DFT results

At the r2SCAN+SOC level, a (100) slab of Ag-Al compound Ag₃Al in #12 (thickness t = 8.0 Å) shows an E_vac − E_F of 4.26 eV.
According to DFT-r2SCAN, a (001) slab of Ba-Pt-Ga compound BaPt₂Ga₂ in #14 (outermost layer half a layer of Ba, subsurface Pt) has an E_vac − E_F of 2.56 eV.
At the DFT-HSE06 level, a (0001) slab of Pd-Cu compound Pd₂Cu₇ in #162 (thickness t = 12.5 Å) (remark: doubtful) shows an E_vac − E_F of 4.55 eV.
According to DFT-r2SCAN, a (110) slab of Zr₂TiInN (zirconium titanium indium nitride) in #123 (outermost layer half a layer of Zr, subsurface TiInN) has an E_vac − E_F of 2.96 eV.
At the r2SCAN+rVV10 level, Y₅Sb₄S (110) in #87 (outermost layer Sb, subsurface Y) shows an E_vac − E_F of 3.63 eV.
At the DFT-r2SCAN level, a (100) slab of Ba₂LaB₁₈ (barium lanthanum boride) in #123 (outermost layer 3 B, subsurface 12 B) shows an E_vac − E_F of 3.47 eV.
At the r2SCAN+rVV10 level, the (01-15) surface of SrAl2Ge2As2 in R-3m shows an E_vac − E_F of 3.68 eV.
According to DFT-r2SCAN, the (100) surface of DySe in Fm-3m (ending in DySe over DySe) has an E_vac − E_F of 2.72 eV.
At the DFT-PBEsol level, a (101̄1) slab of Pt₂NiSi₄ (platinum nickel silicide) in #166 (thickness t = 9.7 Å) shows an E_vac − E_F of 4.84 eV.
At the PBEsol+SOC level, a (100) slab of Pu-Rh-In compound Pu₂Rh₂In in #127 (thickness t = 3.7 Å) shows an E_vac − E_F of 3.22 eV.
According to DFT-r2SCAN, a (001) slab of Y-Ir compound Y₃Ir in #62 (outermost layer Ir, subsurface Y) has an E_vac − E_F of 3.30 eV.
According to DFT-r2SCAN, a (101̄4) slab of Er-Ti-Fe compound ErTi₂Fe₉ in #166 has an E_vac − E_F of 3.73 eV.
According to DFT-r2SCAN, a (101̄0) slab of Dy-Fe-Al compound DyFe₂Al in #164 has an E_vac − E_F of 3.37 eV.
At the DFT (LDA) level, a (010) slab of IrBiP (iridium bismuth phosphide) in #14 (thickness t = 9.4 Å) shows an E_vac − E_F of 4.83 eV.
According to DFT-r2SCAN, the (0001) surface of Y4GeN3 in P63/mmc (ending in Y over N) has an E_vac − E_F of 4.29 eV.
At the DFT-HSE06 level, a (110) slab of Ta-W compound Ta₅W₃ in #123 (thickness t = 11.4 Å) shows an E_vac − E_F of 4.95 eV.